With r2SCAN+rVV10, we obtain for Zr4CuTe8 (space group F-43m) a mean Bader atomic volume of copper of 16.6 Å3, a mean Bader atomic volume of zirconium of 15.3 Å3 and a mean Bader atomic volume of tellurium of 38.7 Å3.
Calculations on HfNbCAs (space group P63mc) with DFT (r2SCAN) yield a ΔEf of -0.95 eV per atom.
Calculations on Nb5Ta2Ti2 (space group P-1) with DFT (r2SCAN) yield a shear modulus G of 38.3 GPa, an E of 107 GPa, a Poisson's ratio σ of 0.39, a calculated density of 9.55 g/cm3, a B of 164 GPa and a universal anisotropy index A^U of 0.28.
With r2SCAN+U, we obtain for Zn2Mn(PO4)2 (space group P21/c) (at 600 K) a median MFP of heat-carrying phonons of 4.4 nm, a median group speed of heat-conducting phonon modes of 2.4 km/s and a τ_median of heat-conducting phonons of 1.5 ps.
With DFT (r2SCAN), we obtain for a neutral Sr vacancy (site 1 of 2) in Sr6SeTe5 (space group C2/m) (36 atoms per supercell) (remark: doubtful: the moment doesn't fit the electron count, so bands are partly filled on this k-mesh) a net spin magnetisation per cell of 1.25 Bohr magnetons and a maximum spin magnetic moment on a single atom of 0.187 Bohr magnetons.
Calculations on VRh3S4 (space group P-43m) with DFT (r2SCAN) yield a √⟨u²⟩ per Cartesian component for Rh at 298 K of 0.127 Å, a √⟨u²⟩ per Cartesian component for V at 298 K of 0.089 Å and a √⟨u²⟩ per Cartesian component for S at 298 K of 0.119 Å.
Calculations on Pb2PdCl6 (space group P21/c) with r2SCAN+rVV10 yield an average Pb Bader charge of 1.37 e, an average Pd Bader charge of 0.69 e and an average Cl Bader charge of -0.57 e.
Calculations on a Cu vacancy in orthorhombic Cu8SiSe6 (2a (0, 0.09, 0)) with r2SCAN with HSE06 band edges (remark: By its imaginary polar vibration the perfect crystal would distort at 0 K, and these numbers are for the undistorted form) yield an E(0/−1) - E_VBM of 0.03 eV and an E_CBM - E(0/−1) of 1.26 eV.
With DFT (r2SCAN), we obtain for Rb2HgC2O6 (space group C2/m) an energy above the ground-state hull of 15 meV atom⁻¹, an atomization energy per atom of 4.61 eV per atom, a calculated density of 4.55 g/cm3 and a ΔEf with SOC of -1.491 eV per atom.
With DFT (r2SCAN), we obtain for YNbO8Te2 (space group Cmce) a shortest Nb–O bond length of 1.80 Å, a shortest Te–O bond length of 1.86 Å and a shortest Y–O bond length of 2.32 Å.
With DFT (r2SCAN), we obtain for MgY2LaC (space group P4/mmm) an electric field gradient (EFG) Vzz at magnesium nuclei of -1.01 ×10²¹ V/m², a (Vxx − Vyy)/Vzz at the Mg site of 0.00, a magnitude of e²qQ/h at the Mg site of 4.88 MHz, a highest pure quadrupole resonance frequency of magnesium of 1.46 MHz, an electric field gradient (EFG) Vzz at carbon nuclei of -0.07 ×10²¹ V/m² and a (Vxx − Vyy)/Vzz at the C site of 0.00.
With r2SCAN+rVV10, we obtain for C10H8AuCl2N3O3 (space group C2/c) an effective mass of electrons in the [101] direction of 2.2 m_0.